First-principles data

At the DFT (r2SCAN) level, Cu11Sb3 with Bi substituted for 3 of the 6 Sb atoms (remark: it fails the test of stability) shows a relative volume of formation of -9.99 %, a ΔfH of 0.1414 eV/atom and an energy relative to competing phases of 0.1414 eV/atom.

According to DFT (r2SCAN), Cu10Sb3 has a relative volume of formation of -11.7 %, a ΔfH of 108.0 kJ/mol, an energy relative to competing phases of 108 kJ/mol, a modulus of elasticity in tension of 92.3 GPa, a bulk modulus B of 114 GPa and a polycrystalline shear modulus of 34 GPa.